DFT results

PET-OMat-S (machine-learned potential) gives Pd3Se2 (Cmcm) a softest optical mode frequency at q = 0 (negative if unstable) of 27.02 cm⁻¹.

PET-OMat-S (machine-learned potential) predicts that monoclinic Fe9Ge (C2/m) (pressure: 5 GPa) has a softest optical mode frequency at q = 0 (negative if unstable) of 137.7 cm⁻¹.

HSE06 hybrid DFT predicts that PbV2O6 (C2/m) has a softest optical mode frequency at q = 0 (negative if unstable) of 58.68 cm⁻¹.

PET-OMat-S (machine-learned potential) gives monoclinic S2SnTe2W (C2) a softest optical mode frequency at q = 0 (negative if unstable) of 22.54 cm⁻¹.

r2SCAN meta-GGA predicts that tetragonal Ca2Hf2La4NO (I4/mmm) has a softest optical mode frequency at q = 0 (negative if unstable) of -26.54 cm⁻¹.

PET-MAD-S 1.6 (machine-learned potential) gives Nb2GaAl3 (R-3m) a softest optical mode frequency at q = 0 (negative if unstable) of 104.6 cm⁻¹.

MACE-MPA-0 (machine-learned potential) gives orthorhombic Ag2AlCu (Pmmm) a softest optical mode frequency at q = 0 (negative if unstable) of 65.68 cm⁻¹.

HSE06 hybrid DFT predicts that Co2C (Pnnm) (-2.25% biaxial strain in the (001) plane, other dimensions held) has a softest optical mode frequency at q = 0 (negative if unstable) of 170.7 cm⁻¹.

r2SCAN meta-GGA predicts that orthorhombic Fe3Ga (Immm) (ε = +2% along [010], all other strain components zero) has a softest optical mode frequency at q = 0 (negative if unstable) of 127.8 cm⁻¹.

MACE-MPA-0 (machine-learned potential) gives anti-rutile dititanium nitride (-3% biaxial strain parallel to (110), zero out-of-plane strain) a softest optical mode frequency at q = 0 (negative if unstable) of 83.42 cm⁻¹.

PET-OMat-S (machine-learned potential) gives tetragonal SnTeTi (P4/nmm) a softest optical mode frequency at q = 0 (negative if unstable) of 64.69 cm⁻¹.

r2SCAN+D3(BJ) gives Hf2TaSe4Te2 (P3m1) (+1% uniaxial strain along [1-100], other dimensions held) a softest optical mode frequency at q = 0 (negative if unstable) of 17.23 cm⁻¹.

MACE-MPA-0 (machine-learned potential) predicts that Rh2O3(II)-type gallium sesquioxide (-2% strain applied along the [001] axis) has a softest optical mode frequency at q = 0 (negative if unstable) of 135.0 cm⁻¹.

DFT (PBEsol) predicts that tetragonal Ag8Al (I4/mmm) ((110)-plane biaxial strain: -1.5%) has a softest optical mode frequency at q = 0 (negative if unstable) of 87.91 cm⁻¹.

PET-OMat-S (machine-learned potential) predicts that tetragonal Ag2AuIn (I-4m2) has a softest optical mode frequency at q = 0 (negative if unstable) of 67.30 cm⁻¹.

As measured, CdS (P63mc) has a thermal conductivity of 0.2 W/(cm K), or 20 W/(m K) (300 K), a thermal conductivity of 14 W/(m K) (greenockite, in the basal plane) and a thermal conductivity of 20 W/(m K) (along c, 300 K). r2SCAN meta-GGA predicts that wurtzite cadmium monosulfide (P63mc) has a softest optical mode frequency at q = 0 (negative if unstable) of 42.00 cm⁻¹, an average lattice thermal conductivity at 300 K of 14.78 W/(m K), a lattice contribution to the thermal conductivity normal to the c axis at 300 K of 14.53 W/(m K), a lattice thermal conductivity parallel to c (300 K) of 15.29 W/(m K) and a directionally averaged lattice thermal conductivity at 300 K without isotope scattering of 15.57 W/(m K).